monoclinic hafnium dioxide in No. 14, Ca-Ca pair (Ca(Hf)–Ca(Hf)) / HSE06 (remark: the host may rearrange around Ca_Hf–Ca_Hf(-2); the host may rearrange around Ca_Hf(0)) / complex binding energy (positive = bound) for Ca(Hf)′′ + Ca(Hf)^{×} ⇌ (Ca(Hf)–Ca(Hf))′′: 0.91 eV
thorium nitride chloride in No. 129, 300 K / r²SCAN / third-order anharmonic force in classically sampled thermal configurations as a percent of the harmonic force: 11 / four-phonon share of heat-carrying phonon scattering in per cent: 10 / percentage of κ_lat carried by phonon coherences: 2
PtTe in R-3m / r²SCAN / a-axis plasma energy: 6.4 eV / c-axis plasma frequency: 4.6 eV
B6BaF2O24Si3Y6 in No. 156 / r²SCAN / wavenumber of the most intense infrared band: 1119 cm-1 / intensity of the strongest IR band: 6579 km/mol / total infrared intensity: 34721 km/mol / highest polar LO phonon frequency: 1240 cm-1
CaSiN2 in I-42d, at 15 GPa / PBEsol / frequency of the lowest Γ-point optical mode (negative values denote imaginary frequencies): 222.0 cm-1 / ε_∞ (isotropic average): 5.169 / directionally averaged long-wavelength refractive index: 2.274 / extraordinary minus ordinary refractive index: -0.084
LiAgTiF6 in P-31c / r²SCAN / E above hull: 9 meV/atom / atomization energy per atom: 4.65 eV per atom / crystallographic density D_x: 3.88 g/cm3
Sr2Sn in Fm-3m / r²SCAN / E above hull: 16 meV/atom / atomization energy per atom: 3.02 eV per atom / crystallographic density D_x: 3.80 g/cm3 / energy of formation including the spin-orbit interaction: -0.739 eV per atom [observed: Sr2Sn (NiSiTi type, Pnma): density 4.29 g/cm³ (X-ray diffraction)]
V2NbIr3 in P4/mmm / PBEsol / incompressibility: 294 GPa
C28H8F10S4 in No. 2 / r²SCAN+rVV10 / single-crystal elastic constant C24: -1.2 GPa / single-crystal elastic constant C25: -1.6 GPa / single-crystal elastic constant C26: -0.1 GPa / single-crystal elastic constant C34: 11.8 GPa / single-crystal elastic constant C35: 15.9 GPa / single-crystal elastic constant C36: 2.3 GPa
Au6Cu5Pd in No. 65 / r²SCAN / electric field gradient (EFG) V_zz at palladium nuclei: -1.89 ×10²¹ V/m² / Pd-site field-gradient asymmetry parameter: 0.39 / absolute value of eQV_zz/h at the palladium nucleus: 30.2 MHz / highest Pd NQR frequency: 8.82 MHz
MoNb2Te6 in No. 12 / HSE06 / calculated energy gap: 0.00 eV
KAgUTe3 in Cmcm / r²SCAN+rVV10 / volume per atom: 32.6 Å³ per atom